Calculated properties

## Ca-Mg-Au compound Ca2MgAu3 (R-3m, No. 166)
r2SCAN results
net magnetization: 0.0 μ_B/atom

## lanthanum copper zinc arsenide (LaCuZnAs2) (P3m1, No. 156)
r2SCAN results
net magnetization: 0.0 μ_B/atom